DFT results

BaLaO (No. 129) by MS-B86bl → computed Eg 0.00 eV
ST12 Ge by DFT-r2SCAN → longitudinal acoustic velocity (polycrystalline average) 4.968 km s⁻¹, S-wave velocity of the polycrystalline material 3.096 km s⁻¹, Debye temperature from elastic wave velocities 368.8 K [experimental value: Ge (cubic, Fd-3m): longitudinal speed of sound = 5.295 km/s (0 K), transverse speed of sound = 3.2 km/s; Ge (phase not stated): Debye temperature = 374 K (low-temperature value)]
BiTaO4 (No. 52) by DFT-r2SCAN → total magnetic moment per atom 0.00 μB/atom
Mg12Zn3ReTe16 (No. 217) by r2SCAN+rVV10 → largest local moment 3.13 μ_B, Js 0.00 T, energy change from FM to the most stable non-FM ordering -1 meV per magnetic atom
MoO(P2O7) (No. 12) by r2SCAN+rVV10 → C11 36.8 GPa, C12 25.5 GPa, C13 31.6 GPa, C22 257 GPa, C23 106 GPa, C33 265 GPa
KGaS2 (No. 140) by HISS → lowest zone-center optical phonon frequency (negative if imaginary) 84.09 cm^-1
RbMnAcBr6 (No. 163) by r2SCAN+U+rVV10 → formation energy from the elements -1.85 eV per atom
Ba2MgMo4O10(SeO3)4 (No. 1) by r2SCAN+U → E_above_hull 84 meV/atom, calculated density 4.43 g/cm3
FeClO2 (P2/c) by r2SCAN+U → electron m* at 5° relative to the a axis 1.1 m₀, electron effective mass along b 4.2 m₀, electron effective mass at 5° from the normal to the ab plane 12 m₀
Y4InTe3 (No. 221) by DFT-r2SCAN → volume 29.6 Å^3/atom
TiMoSi3C5 (No. 156) by v2-sregTM → computed Eg 0.00 eV
AgSnGaF6 (No. 143), -1.5% (0001) biaxial strain by RS-DDH → computed smallest valence-to-conduction band gap at the same k-point 6.573 eV